First-principles data

Compound  Space group  System  Theory  Remark  Result
wurtzite GaN  P63mc  Li on Ga's site next to S on N's site  HSE06  shallow levels aren't counted  highest stable charge state q_max 1 e; most negative stable charge state -1 e
HfZrO₄ (HZO)  Pc  W–Si complex (W_Hf–Si_Hf), an ordered alloy  HSE06  shallow levels aren't counted  highest stable charge state q_max 3 e
beta-gallium oxide  -  Mg–Al complex (Mg_Ga–Al_Ga)  HSE06  shallow levels aren't counted  highest stable charge state q_max 1 e; most negative stable charge state -1 e
3C-SiC  F-43m  P on Si's site next to a vacancy of C  HSE06  shallow levels aren't counted  highest stable charge state q_max 3 e; most negative stable charge state 0 e
monoclinic HfO2  P21/c  La on Hf's site next to Si on Hf's site  HSE06  the host may rearrange around La_Hf–Si_Hf(+2); shallow levels aren't counted  highest stable charge state q_max 2 e
monoclinic zirconia  P2₁/c  vacancy–Ta complex (V_O–Ta_Zr)  HSE06  shallow levels aren't counted  highest stable charge state q_max 3 e; most negative stable charge state -3 e